crystal & symmetry & method & remark & result \\
\hline
Rb2AgNp3O12 & R-3m & DFT (r2SCAN) & - & unit cell volume (hexagonal axes) 950.9 Å³; number of formula units Z 3 \\
TiSnGeSiO8 & P1 & MACE-MPA-0 (machine-learned potential) & - & volume of the unit cell 227.8 Å³; number of formula units Z 1 \\
ZrMnP$_2$S & P2$_1$/m & r2SCAN+rVV10 & - & volume of the unit cell (Z = 16) 1278 Å³ \\
In4PAs2Sb & Pmm2 & DFT-PBEsol & - & unit cell volume 231.8 Å³; number of formula units Z 1 \\
ScRhAg$_2$ intermetallic & I4/mmm & PET-OMat-S (machine-learned potential) & - & unit cell volume 136.7 Å³; number of formula units Z 2; volume per atom 17.09 Å³ \\
Sn$_2$SSe & R$\bar{3}$m & optB88-vdW & - & volume of the conventional unit cell (hexagonal axes) 323.6 Å³; number of formula units Z 3; volume per atom 26.97 Å³ \\
Ta$_7$Pt intermetallic & I4/mmm & DFT-PBEsol & - & unit cell volume 275.1 Å³; number of atoms in the cell 16; volume per atom 17.19 Å³ \\
MnCu$_5$ intermetallic & Cmmm & MACE-MPA-0 (machine-learned potential) & - & conventional cell volume 149.5 Å³; number of formula units Z 2; volume per atom 12.46 Å³ \\
ordered Mg$_{0.25}$Cd$_{0.25}$Zn$_{0.5}$Te & I$\bar{4}$2m & PET-MAD-S 1.6+D3(BJ) (machine-learned potential) & - & cell volume (16 atoms) 491.6 Å³ \\
Ba(IO$_3$)$_2$·H$_2$O & C2/c & AM05 & - & conventional cell volume (48 atoms) 729.6 Å³; volume per atom 15.20 Å³ \\
Sr$_2$AgMg intermetallic & P2$_1$/m & DFT-PBEsol & - & unit cell volume (8 atoms) 270.9 Å³; volume per atom 33.86 Å³ \\
ZnAlSbTe & R3m & r2SCAN+rVV10 & - & cell volume (hexagonal axes) 344.2 Å³; number of formula units Z 3; volume per atom 28.68 Å³ \\
LiTlCl2 & Cmcm & DFT (r2SCAN) & - & unit cell volume (Z = 4) 411.3 Å³ \\
SrNiO(BO$_3$) & Pnma & r2SCAN+U & - & volume of the unit cell (Z = 4) 315.3 Å³ \\
Li2CdZn & F-43m & r2SCAN+rVV10 & - & conventional cell volume 257.4 Å³; number of formula units Z 4; volume per atom 16.09 Å³ \\
beryllium cadmium sulfide (BeCd$_4$S$_5$) & I$\bar{4}$m2 & PET-OMAD-S (machine-learned potential) & - & unit cell volume (Z = 2) 446.0 Å³ \\
Mg$_4$Zn$_2$S$_4$TeSe & Cm & optB86b-vdW & - & cell volume 570.7 Å³; number of formula units Z 2 \\
YB6 & Pm-3m & DFT-PBE & - & cell volume V 68.80 Å³; number of atoms in the cell 7 \\
magnesium silver tin sulfide (MgAg$_2$SnS$_4$) & I$\bar{4}$2m & DFT (r2SCAN) & - & volume of the unit cell 382.3 Å³; number of atoms in the cell 16; volume per atom 23.89 Å³ \\
platinum lead germanide (Pt$_2$PbGe$_2$) & P6$_3$/mmc & DFT-PBEsol & - & unit-cell volume (10 atoms) 195.2 Å³; volume per atom 19.52 Å³ \\
manganese monoxide & Cmc2$_1$ & DFT-PBEsol & doubtful: it relaxed to a cell whose proportions differ from the given one's by over 8% & unit cell volume 95.73 Å³; number of atoms in the cell 8 \\
Cd$_2$OS & Pmmn & hybrid DFT (HSE06) & - & cell volume 140.9 Å³; number of atoms in the cell 8 \\
lead tin telluride (Pb$_7$SnTe$_8$) & Fm$\bar{3}$m & SOGGA & - & volume of the unit cell (Z = 4) 2086 Å³ \\
rubidium potassium oxide (Rb$_6$KO) & C2/c & DFT (r2SCAN) & - & unit cell volume 2148 Å³; number of atoms in the cell 32 \\